First-principles data

r2SCAN + SOC predicts that Cs4BiPa3O12 [Im-3m] has a spin-splitting energy ΔE (VB) of 0.00 meV, a spin-splitting coefficient α$_{VB}$ of 0.00 eV Å, a spin splitting of the conduction band of 0.00 meV and a spin-splitting coefficient α$_{CB}$ of 0.00 eV Å. r2SCAN + SOC predicts that orthorhombic Br4 Li2 Mg1 [Cmmm] has a spin-splitting energy ΔE (VB) of 0.00 meV, a spin-splitting coefficient α$_{VB}$ of 0.00 eV Å, a spin splitting of the conduction band of 0.00 meV and a spin-splitting coefficient α$_{CB}$ of 0.00 eV Å. r2SCAN + SOC predicts that monoclinic ordered NaAlTe$_{1.5}$S$_{0.5}$ [C2] has a spin-splitting energy ΔE (VB) of 59 meV, a spin-splitting coefficient α$_{VB}$ of 0.37 eV Å, a spin splitting of the conduction band of 0.00 meV and a spin-splitting coefficient α$_{CB}$ of 0.11 eV Å. r2SCAN + SOC gives rhombohedral B6 Ca1 O18 Sn1 Sr6 [R$\bar{3}$] a spin-splitting energy ΔE (VB) of 0.00 meV, a spin-splitting coefficient α$_{VB}$ of 0.00 eV Å, a spin splitting of the conduction band of 0.00 meV and a spin-splitting coefficient α$_{CB}$ of 0.00 eV Å.